DFT results

Within r²SCAN+U, trigonal magnesium indium neptunium chloride MgInNpCl₆ in P3̄1c, trigonal is found to have a net magnetization of 0.44 Bohr magnetons per atom.